First-principles data

With Stillinger-Weber (force field), we obtain for trigonal Hg2SSe (P3m1) a unit cell volume (4 atoms) of 106.3 Å³.

With DFT-PBEsol, we obtain for orthorhombic Fe3Ir2PdNi6 (Pmm2) a unit cell volume of 140.3 Å³ and a number of atoms in the cell of 12.

With DFT-PBEsol, we obtain for SrS2 (C2/c) a volume of the conventional unit cell (Z = 4) of 294.4 Å³.

Calculations on trigonal HfSn4Se10 (P-3m1) with r²SCAN+D3(BJ) yield a unit cell volume (Z = 1) of 391.2 Å³.

With MACE-MPA-0 (machine-learned potential), we obtain for trigonal Hf2CoZnGe2 (P3m1) a unit-cell volume (6 atoms) of 97.37 Å³.

With r²SCAN+rVV10, we obtain for rhombohedral Na2Sn2Br3Cl3 (R3) a unit cell volume (hexagonal axes, 30 atoms) of 916.8 Å³ and a volume per atom of 30.56 Å³.

Calculations on cubic YAg4Au (F-43m) with DFT-r2SCAN yield a unit cell volume (24 atoms) of 460.8 Å³ and a volume per atom of 19.20 Å³.

With r²SCAN+rVV10, we obtain for monoclinic Na4CuSc2In3ZrS12 (P21/m) a cell volume of 939.3 Å³ and a number of formula units Z of 2.

With WC, we obtain for NbTe (P63/mmc) a volume of the unit cell (4 atoms) of 92.01 Å³.

With PET-OMAD-S+D3(BJ) (machine-learned potential), we obtain for CuAu-ordered InGaP2 (P-4m2) a unit cell volume (4 atoms) of 88.15 Å³.

With r²SCAN+rVV10, we obtain for SnN2O6 (P21) a volume of the conventional unit cell (Z = 8) of 895.0 Å³.

With DFT-PBEsol, we obtain for cubic perovskite RbHgF3 (Pm-3m) a unit cell volume of 93.75 Å³, a number of formula units Z of 1 and a volume per atom of 18.75 Å³.